Simulation summary

crystal & symmetry & case & theory & remark & result \\
\hline
BeHgS$_{2}$ & Pmc2$_{1}$ & - & GGA-PBEsol & without LO-TO splitting & highest phonon wavenumber at q = 0 (without LO–TO splitting) 574 cm-1 \\
a-SiCaAlO$_{x}$N$_{y}$ (Si:Ca:Al = 53:27:20, O:N = 77:23) & - & - & r²SCAN+rVV10 & a learned potential made the glass & ρ 2.847 g/cm3; modulus of elasticity in tension 103.245 GPa; mean coordination of the cations 4.622; bond length averaged over all bonds 1.964 Å; formation energy per atom -2.695 eV/atom \\
VSi$_{2}$C$_{3}$ & Cmc2$_{1}$ & ordering with Cmc21 symmetry, 44% of pairs unlike & GGA-PBEsol & - & atomic volume 10.8 Å3/atom \\
Ca6ZrS8 & Fm-3m & - & r²SCAN & - & one-dimensional rms displacement of Ca atoms at 298 K 0.092 Å; one-dimensional rms displacement of Zr atoms at 298 K 0.084 Å; one-dimensional rms displacement of S atoms at 298 K 0.087 Å \\
CdZnAl$_{4}$O$_{8}$ & F$\bar{4}$3m & - & r²SCAN & - & atomic volume 10.0 Å3/atom \\
Ag$_{2}$CrO$_{2}$ & P$\bar{3}$m1 & (01$\bar{1}$1) slab, terminated by O over Ag & r²SCAN & - & average surface stress (f$_{xx}$ + f$_{yy}$)/2 (positive in tension) 0.4 N/m \\
a-Ta$_{0.67}$Bi$_{0.17}$Si$_{0.16}$O$_{2.25}$ & - & - & r²SCAN+rVV10 & a learned potential made the glass & ρ 7.01 g/cm3 \\
MgPtO3 & Cmcm & - & r²SCAN+SOC & - & valence-band spin splitting 0.00 meV; valence-band spin-splitting coefficient α 0.00 eV Å; magnitude of the conduction-band spin splitting 0.00 meV; k-linear conduction-band spin-splitting coefficient 0.00 eV Å \\
LuScO$_{3}$ & P6$_{3}$/mmc & (11$\bar{2}$0) slab, t$_{film}$ = 5.3 Å & HSE & - & average nearest-neighbour interatomic distance 2.043 Å; slab thickness between the outermost nuclei 3.508 Å; min. internuclear distance 1.930 Å \\
K$_{2}$Cd$_{2}$SeS$_{2}$ & C2/m & - & r²SCAN+rVV10 & - & b-axis hole mass m$_{h}$,b 0.41 m₀; m$_{h}$ at 11° to [100] 7.6 m₀; m$_{h}$ at 11° to the (001) plane normal 26 m₀ \\
Ga2V3O8 & C2/c & - & r²SCAN+U & - & formation energy from the elements -2.36 eV/atom \\
Cd$_{2}$SnO$_{4}$ & Pbam & [001]–[010] shear strain: +3.6% & CHGNet 0.3.0+D3(BJ) (machine-learned potential) & without LO-TO splitting & highest phonon wavenumber at q = 0 (without LO–TO splitting) 541 cm-1 \\